NiPTe$_{3}$ [C2/m, monoclinic] was studied in r2SCAN+rVV10, where its cell volume V (20 atoms) equals 530.2 Å³ and its volume per atom equals 26.51 Å³. As$_{8}$S$_{16}$ [P4, tetragonal] was studied in r2SCAN+D4, where its cell volume V (Z = 1) equals 862.1 Å³. CaCu$_{2}$SiTe$_{4}$ [I$\bar{4}$2m, tetragonal] was studied in HSEsol, where its cell volume V equals 460.4 Å³ and its number of formula units Z equals 2. Within r2SCAN, Ba2Al7Si [P-4m2] is found to have a cell volume V of 233.2 Å³ and a number of formula units Z of 1. Within HSE06, LaNb$_{3}$O$_{6}$ [P6$_{3}$22, hexagonal] is found to have a cell volume V of 269.0 Å³ and a number of formula units Z of 2. Within r2SCAN+rVV10, LiH$_{6}$I [Immm, orthorhombic] is found to have a cell volume V (16 atoms) of 256.2 Å³. Al$_{2}$GeSe [I$\bar{4}$2d, tetragonal] was studied in LDA, where its cell volume V equals 370.1 Å³ and its number of formula units Z equals 4. Na4OBrI [No. 107] was studied in HSE06, where its cell volume V (14 atoms) equals 327.0 Å³ and its volume per atom equals 23.36 Å³.